Experiment gives Au on ZrO2 a Schottky barrier for electrons of 3.5 eV (ALD film on (100) Si, internal photoemission). With r²SCAN+rVV10 with HSE06 band edges, we obtain for Au(111) on ZrO2(−111) (baddeleyite structure) an n-type SBH of 1.96 eV.

With r²SCAN with HSE06 band edges, we obtain for a Ta/InAs(110) Schottky junction (remark: this method failed a lab check: a barrier's change between two contacts on one III–V crystal; this method failed a lab check: a barrier's change between two nitrides or other such compounds on Si or Ge) an n-type SBH of -0.235 eV and a p-type SBH of 0.484 eV.

With r²SCAN+rVV10 with HSE06 band edges, we obtain for Re(0001)/scheelite-type PbWO$_4$(101) an n-type SBH of 1.63 eV.

Calculations on FeNi$_3$(100) on top of Ba$_3$SiO$_5$(001) with r²SCAN+rVV10 with HSE06 band edges (remark: this method failed a lab check: a barrier's change between two metals on one substrate) yield an n-type SBH of 2.95 eV and a p-type SBH of 1.99 eV.

With r²SCAN+rVV10 with HSE06 band edges, we obtain for TiW(110) [bcc (110)] on top of BaSrTi$_2$O$_6$(100) [perovskite (110)] (remark: this method failed a lab check: a barrier's change between two metals on one substrate) an n-type SBH of 0.07 eV and a p-type SBH of 3.23 eV.

Calculations on a Hf$_5$Sn$_3$/4H-SiC(000$\bar{1}$) Schottky junction with r²SCAN with HSE06 band edges (remark: this method failed its lab check) yield an n-type SBH of 1.37 eV and a p-type SBH of 1.76 eV.

Calculations on Ta$_2$C(01$\bar{1}$1) on top of LiF(100) with r²SCAN+rVV10 with HSE06 band edges (remark: this method failed a lab check: a barrier's change between two metals on one substrate) yield an n-type SBH of 5.67 eV and a p-type SBH of 6.18 eV.

With r²SCAN with HSE06 band edges, we obtain for a W/GaP(001) Schottky junction (remark: this method failed a lab check: a barrier's change between two contacts on one III–V crystal; this method failed a lab check: a barrier's change between two nitrides or other such compounds on Si or Ge) an n-type SBH of 1.04 eV and a p-type SBH of 1.19 eV.

With r²SCAN+rVV10 with HSE06 band edges, we obtain for PtAl(110) on top of AlGaAs$_2$(100) [zincblende (110)] (remark: this method failed a lab check: a barrier's change between two metals on one substrate) an n-type SBH of 0.98 eV and a p-type SBH of 0.77 eV.

Calculations on an Au$_2$Pb/AlN(0001) Schottky junction with r²SCAN with HSE06 band edges (remark: this method failed its lab check) yield an n-type SBH of 2.05 eV and a p-type SBH of 3.55 eV.

Calculations on I4/mcm CuAl2(110) on Pnma SrSnO3(010) with r²SCAN+rVV10 with HSE06 band edges (remark: this method failed a lab check: a barrier's change between two metals on one substrate) yield an n-type SBH of -0.05 eV and a p-type SBH of 3.62 eV.

With r²SCAN+rVV10 with HSE06 band edges, we obtain for Cr$_2$AlC(0001) on top of LaTaO$_4$(001) (remark: this method failed a lab check: a barrier's change between two metals on one substrate) an n-type SBH of 1.26 eV and a p-type SBH of 3.74 eV.

Calculations on PdCoO$_2$(01$\bar{1}$2) on top of Y$_2$GeO$_5$(10$\bar{1}$) with r²SCAN+rVV10 with HSE06 band edges (remark: this method failed a lab check: a barrier's change between two metals on one substrate) yield an n-type SBH of 2.52 eV and a p-type SBH of 3.35 eV.

Calculations on Pt(100) on top of NaYS$_2$(10$\bar{1}$4) with r²SCAN+rVV10 with HSE06 band edges (remark: this method failed a lab check: a barrier's change between two metals on one substrate) yield an n-type SBH of 1.27 eV and a p-type SBH of 1.92 eV.

With r²SCAN with HSE06 band edges, we obtain for a ScNi/ZnSe(001) Schottky junction (remark: this method failed its lab check) an n-type SBH of 0.56 eV and a p-type SBH of 1.73 eV.

Calculations on VIr on 6H-SiC(0001) with r²SCAN with HSE06 band edges (remark: this method failed its lab check) yield an n-type SBH of 0.95 eV and a p-type SBH of 1.96 eV.

Calculations on Ir$_4$Si$_5$(001) on top of MgF$_2$(100) with r²SCAN+rVV10 with HSE06 band edges (remark: this method failed a lab check: a barrier's change between two metals on one substrate) yield an n-type SBH of 2.39 eV and a p-type SBH of 7.24 eV.

With r²SCAN+rVV10 with HSE06 band edges, we obtain for Hf$_2$Ge(211) on top of RbDyS$_2$(0001) (remark: this method failed a lab check: a barrier's change between two metals on one substrate; 4f levels left out) an n-type SBH of 2.86 eV and a p-type SBH of 0.276 eV.

Calculations on Y$_{0.6}$Ta$_{0.4}$O$_{1.9}$/GaN with r²SCAN with hybrid band edges (remark: a learned potential made the glass; this method failed a lab check: barrier for electrons) yield an electron barrier from GaN into Y$_{0.6}$Ta$_{0.4}$O$_{1.9}$ of 1.629 eV.

With r²SCAN+rVV10 with HSE06 band edges, we obtain for R-3m PdCoO2(01-15) on Ia-3 In2O3(100) (remark: this method failed a lab check: a barrier's change between two metals on one substrate) an n-type SBH of -0.150 eV and a p-type SBH of 2.75 eV.

With r²SCAN with hybrid band edges, we obtain for Nb$_2$O$_5$/4H-SiC (remark: a learned potential made the glass; this method failed a lab check: barrier for electrons) an electron barrier from 4H-SiC into Nb$_2$O$_5$ of -0.182 eV.

With r²SCAN+rVV10 with HSE06 band edges, we obtain for TiSi$_2$(010) [Cmcm] on top of BP(110) (remark: this method failed a lab check: a barrier's change between two metals on one substrate) an n-type SBH of 1.34 eV and a p-type SBH of 0.61 eV.

With r²SCAN with hybrid band edges, we obtain for Tm$_2$Zr$_2$O$_7$/4H-SiC (remark: a learned potential made the glass; this method failed a lab check: barrier for electrons; 4f levels left out) an electron barrier from 4H-SiC into Tm$_2$Zr$_2$O$_7$ of 0.374 eV.

With r²SCAN+rVV10 with HSE06 band edges, we obtain for Ag(111) on La2SiO5(100) (X1 oxyorthosilicate structure) an n-type SBH of 3.04 eV.

Calculations on an YCu$_5$/6H-SiC(0001) Schottky junction with r²SCAN with HSE06 band edges (remark: this method failed its lab check) yield an n-type SBH of 0.83 eV and a p-type SBH of 2.08 eV.

With r²SCAN+rVV10 with HSE06 band edges, we obtain for VTc(110) on top of ScTaO$_4$(110) (remark: this method failed a lab check: a barrier's change between two metals on one substrate) an n-type SBH of 1.29 eV and a p-type SBH of 4.51 eV.

With r²SCAN with HSE06 band edges, we obtain for V on GaP(001) (remark: this method failed a lab check: a barrier's change between two contacts on one III–V crystal; this method failed a lab check: a barrier's change between two nitrides or other such compounds on Si or Ge) an n-type SBH of 1.13 eV and a p-type SBH of 1.10 eV.

With r²SCAN+rVV10 with HSE06 band edges, we obtain for Fm-3m LaBi(100) on Pnma BaCl2(100) (remark: this method failed a lab check: a barrier's change between two metals on one substrate) an n-type SBH of 1.86 eV and a p-type SBH of 4.39 eV.

Calculations on Sc2Pt on SiGe(001) with r²SCAN with HSE06 band edges (remark: this method failed its lab check) yield an n-type SBH of 0.28 eV and a p-type SBH of 0.75 eV.

Calculations on a VRh/H-terminated diamond(111) Schottky junction with r²SCAN with HSE06 band edges (remark: this method failed its lab check) yield an n-type SBH of 3.85 eV and a p-type SBH of 1.45 eV.